DFT results

Compound  Space group  System  Method  Remark  Result  experiment
C13H9BrN2O2S  P21/c  -  rVV10  -  theoretical smallest direct gap 1.673 eV  -
Cd4TeSe3  P-43m, cubic  -  r²SCAN+rVV10  -  shortest Cd–Se bond length 2.66 angstrom; shortest Cd–Te bond length 2.78 angstrom  -
FeAsO4  Imma  -  r²SCAN+U  -  shear modulus μ 52.3 GPa; modulus of elasticity 132 GPa; lateral contraction ratio ν 0.27; density 4.04 g cm⁻³; bulk modulus B 93.6 GPa; elastic anisotropy (universal index) 0.31  FeAsO4 (monoclinic, P21/c): density 4.32 g/cm³ (single crystal, specific gravity)
CdZnTeSe  R3m, rhombohedral  -  r²SCAN+SOC  -  σ/τ (undoped, 600 K) 0.00017 ×10¹⁸ per Ω m s; σ/τ (undoped, 900 K) 0.0081 ×10¹⁸ per Ω m s  -
Fe4CoMn3B4  Amm2, orthorhombic  -  PET-OMat-S (machine-learned potential)  -  bulk elastic modulus 141 GPa  -
CrPt4AuP  P4/mmm, tetragonal  -  DFT-HSE06  doubtful: the result may have an error that comes from the set-up or the analysis  frequency of the lowest Γ-point optical mode (negative values denote imaginary frequencies) -178.2 1/cm  -
CaCuZn  Pnma, orthorhombic  -  DFT-r2SCAN  -  principal component of the electric field gradient at the calcium site 0.64 ×10²¹ V/m²; ηQ(Ca) 0.08; Ca NQCC (absolute value) 0.631 MHz; highest-frequency Ca NQR line 0.135 MHz; principal component of the electric field gradient at the copper site 1.79 ×10²¹ V/m²; ηQ(Cu) 0.16  -
LiPrO2  P21/c, monoclinic  Cl_O, Wyckoff position 4e (0.07, 0.63, 0.8), at the chemical potential limit most favorable to the defect  r²SCAN with HSE06 band edges  further charges may be stable  defect formation energy ΔHD,q (q = +1, EF = EV) -2.45 eV  -
lithia(1 0 0)  P42/mnm, tetragonal  film 10.7 angstroms in thickness  DFT-PBEsol  -  surface electron affinity χ 1.08 eV  -
P63/mmc MoS2(0001) on I-42d CuGaSe2(101)  -  -  r²SCAN+rVV10 with HSE06 band edges  -  valence band discontinuity ΔEv (positive if higher in MoS2) -0.462 eV; conduction band discontinuity ΔEc (positive if higher in MoS2) -0.379 eV  -
La5CoGe2  Pbam, orthorhombic  -  DFT-r2SCAN  -  ρλ product along the least favorable axis 46.8 ×10⁻¹⁶ Ω m²; spin polarization P of the electric current -9 %  -
Hg3SnSe2F6  P-3m1  -  r²SCAN+rVV10  -  Hg 5d orbital occupancy per atom 9.9; occupied Hg 5d band center relative to the valence band maximum -4.96 eV; Sn 5s orbital occupancy per atom 0.5; occupied Sn 5s band center relative to the valence band maximum -5.94 eV; Sn 5p orbital occupancy per atom 0.7; occupied Sn 5p band center relative to the valence band maximum -3.37 eV  -
Na4H2ClBr  P2/m, monoclinic  at 6 gigapascals  DFT-HSE06  -  theoretical band gap 5.21 eV  -
ZnIn(AsO4)F2  Pna21, orthorhombic  -  DFT-r2SCAN  -  atomic volume 12.3 A^3/atom  -
Sr3Ga4Si2  C2/m, monoclinic  -  DFT-r2SCAN  -  dNN(Ga–Ga) 2.43 angstrom; shortest Ga–Si bond length 2.44 angstrom; shortest Sr–Ga bond length 3.34 angstrom  -
vanadyl selenite  P21/c, monoclinic  -  r²SCAN+U shifted to the HSE06 gap  -  refractive index n for 589 nm light polarised at 38° to the c axis 2.01; refractive index at 589 nm for light polarized along b 2.04; index of refraction at 29° to the a-axis for a wavelength of 589 nm 2.16  -